Q: What does PET-OMat-S (machine-learned potential) give for RhAl3 (space group Pnma)?
A: The volume of the unit cell is 256.3 Å³ and the number of formula units Z is 4.

Q: What does DFT-r2SCAN give for La2Pd3AgP4 (space group P-4m2)?
A: The unit cell volume (10 atoms) is 184.7 Å³ and the volume per atom is 18.47 Å³.

Q: What does DFT (LDA) give for AlSc$_3$N (space group Pm$\bar{3}$m, no. 221)?
A: The cell volume is 81.56 Å³ and the number of atoms in the cell is 5.

Task: estimate the DFT-r2SCAN result for ZnCo$_4$ (space group I4/m, no. 87).
Answer: cell volume (10 atoms) 112.5 Å³

Task: estimate the DFT-HSE06 result for Lu6TaO12 (space group R-3).
Answer: cell volume (hexagonal axes) 733.9 Å³ and number of atoms in the cell 57

Q: What does DFT-r2SCAN give for BeZr$_4$B$_7$ (space group P$\bar{6}$m2, no. 187)?
A: The unit cell volume is 127.3 Å³ and the number of formula units Z is 1.

Q: What does DFT-r2SCAN give for CdGdCsSe$_3$ (space group Cmcm, no. 63)?
A: The volume of the unit cell (24 atoms) is 781.2 Å³.

Q: What does r²SCAN+rVV10 give for W$_3$V (space group I4/mmm, no. 139)?
A: The unit cell volume is 120.9 Å³, the number of atoms in the cell is 8 and the volume per atom is 15.11 Å³.